DFT results

Crystal, Symmetry, System, Theory, Remark, Result
Cd₄SeSTe₂, I4̄, -, DFT-PBEsol, -, average volume per atom 30.2 Å^3/atom
LaCo, P6₃/mmc, -, HLE17, -, calculated Eg 0.00 eV
CaAg₂La, Fm3̄m, -, DFT-PBEsol, -, bulk modulus B 53 GPa
Cu₂BeSiTe₄, I4̄2m, nickel-for-copper substitution (Ni_Cu), r2SCAN+rVV10 with HSE06 band edges, -, donor level (+/0) above Ev 0.10 eV; donor level (+/0) below Ec 0.72 eV; acceptor level (0/-) above Ev 0.76 eV; acceptor level (0/-) below Ec 0.05 eV
tetragonal ZnP₂, -, -, phonons at Γ and the response to a field (r2SCAN), -, AMSET input static dielectric constant ε0 9.9; polar phonon effective energy ħω_eff 32 meV
Sc₄NiAl₁₂, Im3̄m, -, DFT-r2SCAN, -, interband contribution to ε2 at 0.5 eV 75; interband contribution to ε2 at 0.75 eV 64; interband contribution to ε2 at 1 eV 37; interband contribution to ε2 at 1.25 eV 28; interband contribution to ε2 at 1.5 eV 31; interband contribution to ε2 at 2 eV 28
a-Hf₁₈.₁₈Si₁₈.₁₈N₁₈.₁₈O₄₅.₄₅ (at.%), -, hydrogen-for-oxygen substitution (H_O), DFT-HSE06, this method missed its lab check in oxides; a learned potential made the glass; only 2 of 6 sites gave a value, σ[ε_vert(0→-1) − E_VBM] over sites 0.17 eV
rock-salt NbC, Fm-3m, -, DFT-r2SCAN, -, closest Nb–C contact distance 2.24 Å
CuFePb, P4/nmm, -, rVV10, -, average volume per atom 17.6 Å^3/atom
La₃NiGa₁₀, Pmmm, -, DFT-r2SCAN, -, main component Vzz of the EFG tensor at Ni -2.76 ×10²¹ V/m²; asymmetry parameter η of the Ni EFG tensor 0.37; abs(CQ) for Ni 10.8 MHz; highest ν_NQR(Ni) 5.53 MHz
Zr₅Rh₆In, Immm, -, DFT-r2SCAN, -, ρλ along the worst axis 23.7 ×10⁻¹⁶ Ω m²
C₂₂H₂₂N₆O₄, P1̄, -, r2SCAN+rVV10 shifted to the HSE06 gap, -, "E_onset (direct absorption, α = 1/μm) 3.62 eV; calculated onset–gap separation (E_onset − E_gap) 0.03 eV; E_onset (direct absorption, α = 10/μm) 4.21 eV; direct absorption coefficient at 589 nm 0.00 per μm; maximum theoretical PV efficiency for a 0.5-micrometer-thick absorber (direct absorption only) 0.7 %"